Simulation summary

[DFT-PBE] Cd2AsCl2 [P21/c]: magnetic moment = 0.00 μB/formula unit